{"compound": "Ho2Al", "space_group": "Pnma", "method": "r²SCAN", "imaginary dielectric function ε2 (interband only) at 0.5 eV": 53, "imaginary dielectric function ε2 (interband only) at 0.75 eV": 41, "imaginary dielectric function ε2 (interband only) at 1 eV": 35, "imaginary dielectric function ε2 (interband only) at 1.25 eV": 34, "imaginary dielectric function ε2 (interband only) at 1.5 eV": 25, "imaginary dielectric function ε2 (interband only) at 2 eV": 18}
{"compound": "InGa4As2P3", "space_group": "R3m", "method": "MACE-MPA-0 (machine-learned potential)", "remark": "without LO-TO splitting", "highest Γ-point phonon frequency [cm⁻¹]": 353}
{"compound": "NiSi", "space_group": "Pmmn", "method": "OFR2", "electronic density of states near the Fermi level (within about 0.2 eV) [states/eV per atom]": 0.272, "average electron speed at the Fermi level [10⁵ m/s]": 5.871}
{"compound": "Sr3Ge2O7", "space_group": "I4/mmm", "method": "r²SCAN", "Vzz at the Ge nucleus [×10²¹ V/m²]": -4.01, "germanium electric field gradient (EFG) asymmetry parameter": 0.00, "magnitude of the Ge quadrupole coupling constant [MHz]": 19.0, "highest Ge NQR frequency [MHz]": 3.17}
{"compound": "MgCu5Al2", "space_group": "P4/mmm", "method": "r²SCAN", "cell volume per atom [Å³ per atom]": 12.9}
{"compound": "ZrNb2", "space_group": "Fmmm", "method": "AM05", "electronic density of states near the Fermi level (within about 0.4 eV) [states/eV per atom]": 1.381}
{"compound": "La2ZrS5", "space_group": "Pnma", "system": "at a temperature of 300 K", "method": "r²SCAN", "a-axis lattice thermal conductivity [W m⁻¹ K⁻¹]": 1.7, "lattice thermal conductivity κl in the b direction [W m⁻¹ K⁻¹]": 2.7, "phonon thermal conductivity parallel to c [W m⁻¹ K⁻¹]": 2.2}
{"compound": "SrPa2Cl11", "space_group": "I4/mcm", "method": "r2SCAN+rVV10", "Vzz at the Sr nucleus [×10²¹ V/m²]": 2.53, "strontium electric field gradient (EFG) asymmetry parameter": 0.00, "magnitude of the Sr quadrupole coupling constant [MHz]": 18.6, "highest Sr NQR frequency [MHz]": 3.11}
{"compound": "cristobalite-type BPO4", "system": "element: B, hole: whole", "method": "r2SCAN, with a whole hole", "first-inflection energy of the boron K absorption edge with a full 1s core hole [eV]": 197.5, "B K-edge first-peak energy with a full core hole [eV]": 197.8, "σ_abs at the first B K-edge XAS peak (FCH) [Mb]": 25.793, "position of the boron K-edge absorption maximum in the full core-hole (FCH) approximation [eV]": 197.8}
{"compound": "c-Si", "system": "complex formed by a native Si interstitial and substitutional Sb", "method": "HSE", "remark": "Sb_Si–Si_i(+1) is lower with its parts further apart", "binding energy of the complex (positive means attraction) for Fermi energy at mid-gap [eV]": -0.19}
{"compound": "Pnma SrSnO3(001) on Imma MgB7(010)", "method": "r2SCAN+rVV10", "ideal work of separation [J m-2]": 3.23, "shortest nearest-neighbor distance across the interface [Å]": 1.45, "interface dipole (ID) [eV]": -0.0200}
{"compound": "ErPtBi", "space_group": "F-43m", "method": "LDA+U+SOC", "largest single-site spin moment (m_max) [μB]": 2.804}
{"compound": "Li2NpSnSe4", "space_group": "P2/m", "method": "r²SCAN", "electron occupation of the 6d subshell per neptunium atom": 2.3, "electron occupation of the 5f subshell per neptunium atom": 4.0, "VBM-referenced center of mass of the occupied Np 5f partial DOS [eV]": -1.64, "electron occupation of the 5s subshell per tin atom": 1.9, "VBM-referenced center of mass of the occupied Sn 5s partial DOS [eV]": -5.54, "electron occupation of the 5p subshell per tin atom": 1.7}
{"compound": "Hg2As2O7", "space_group": "P-1", "method": "r²SCAN", "cell volume per atom [Å³ per atom]": 14.3}
{"compound": "Ca3DyBi3", "space_group": "Cc", "method": "r2SCAN+rVV10", "hole mass along the b-axis [m0]": 0.24, "hole effective mass at 3° from the a axis [m0]": 0.25, "valence-band hole effective mass at an angle of 3° to the reciprocal axis c* [m0]": 0.27}
{"compound": "CeMgSc4Nb6O24", "space_group": "P-1", "method": "r²SCAN", "ρ_calc [g cm⁻³]": 5.01, "energy relative to the most stable decomposition products [meV/atom]": 25, "atomisation energy per atom [eV/atom]": 6.84}